DFT results

RhSbS3 (space group P2_1/m), isolated sheet, 2-layer-thick film | PET-MAD-S 1.6+D3(BJ) (machine-learned potential) | cleavage energy: 0.40 J/m2
ordered Sn0.6Ge0.4Se2 (space group C2/m), isolated sheet, 2-layer-thick film | rVV10 | cleavage energy: 0.41 J/m2
Pd2GeO6 (space group C2/m), sheet, 1 layer | rVV10 | cleavage energy: 0.43 J/m2
titanium(IV) sulfide (space group P6_3mc), isolated sheet, layer count 1 | rVV10 | cleavage energy: 0.40 J/m2